Calculated properties

We ran r2SCAN+U on monoclinic KScNpCl6 [C2/c] and found that its magnetic moment per atom is 0.56 μB/atom.
When the In0.5625Al0.3125Ga0.125As–InP heterointerface on InP(001) is calculated with HSE06 with spin–orbit coupling, the electron barrier from In0.5625Al0.3125Ga0.125As into InP is 0.0260 eV, the hole barrier from In0.5625Al0.3125Ga0.125As into InP is 0.289 eV, the calculated band gap of In0.5625Al0.3125Ga0.125As is 1.07 eV and the calculated band gap of InP is 1.38 eV.
When TaV5Sn2 [P-4m2] is calculated with r²SCAN, the average Bader charge of Ta is 0.05 e, the average Bader charge of V is 0.45 e and the average Bader charge of Sn is -1.15 e.
When triclinic CsPbFe2Cl8 [P-1] is calculated with r2SCAN+U+rVV10, the DOS at E_F is 0.63 per eV per atom.